Calculated properties

compound	symmetry	theory	real part of the relative permittivity at 633 nm	imaginary dielectric function ε$_2$(633 nm)
Y2Pd4GeSi3	P-4m2	r2SCAN	-6.8	13
Sc3PtAl3Sn2	P-62m	r2SCAN	5.2	23
ScNi$_2$B	P6$_2$22, No. 180	r2SCAN	1.4	21
LaRhPdIn	P-6m2	r2SCAN	-1.4	14
V4Ru5Ge	P4/mmm	r2SCAN	12	34
Co3GaGe2	P6/mmm	r2SCAN	0.35	15
Ti$_4$GePN$_2$	P$\bar{6}$m2, No. 187	r2SCAN	-1.8	25
LaNiRhGaSn	P4/nmm, No. 129	r2SCAN	-1.0	18